Calculated properties

orthorhombic Ba₃Be₄Si₄B₄O₂₁ (Pmn2₁, #31) / r²SCAN, harmonic / band-edge frequency ratio f_upper/f_lower of the first phononic bandgap calculated with r2SCAN (1 if no gap exists) 1.03 / E_ZPE (r2SCAN) 103.6 meV atom⁻¹ / phonon entropy at 298 K calculated with r2SCAN 479 J/(mol K)